Crystal & Space group & Theory & Remark & net moment m per formula unit [μB] \\
\hline
orthorhombic Sr$_{4}$Ti$_{4}$O$_{11}$ & Amm2 & r2SCAN & the magnetic order is undecided & 1.89 \\
monoclinic Cu$_{2}$NbO$_{3}$ & P2/c & r2SCAN & the magnetic order is undecided & 0.22 \\
monoclinic La$_{5}$Mg$_{2}$ & C2/m & r2SCAN & - & 0.00 \\
Mn2ZnS3 & C2/c & r2SCAN & not the ground state & 9.89 \\
Y2O2(O2) & C2/m & PBE0 & - & 0.00 \\
tetragonal CeAgO & P4/nmm & PBEsol+SOC & another spin order may be lower & 0.72 \\
AuSbS & Pca21 & r2SCAN+D4 & - & 0.00 \\
KFe4GaO8 & P3 & r2SCAN & - & 0.00 \\
rhombohedral Ni$_{3}$Fe$_{2}$SiO$_{8}$ & R$\bar{3}$m & r2SCAN & - & 4.00 \\
orthorhombic gadolinium manganite & - & PBE+U & - & 3.0 \\
tetragonal Sr$_{15}$PtTi$_{16}$O$_{48}$ & I4mm & r2SCAN & - & 0.00 \\
calcite-type indium(III) borate & - & r2SCAN+rVV10 & - & 0.00 \\
monoclinic Ba$_{2}$CuCrO$_{6}$ & P2 & r2SCAN+U & - & 0.00 \\
rhombohedral manganese metagermanate & R3c & r2SCAN & not the ground state & 5.0 \\
monoclinic Na$_{5}$IO$_{6}$ & C2/m & PBE & - & 0.00 \\
monoclinic Zn$_{2}$WO$_{5}$ & C2/c & r2SCAN & - & 0.00 \\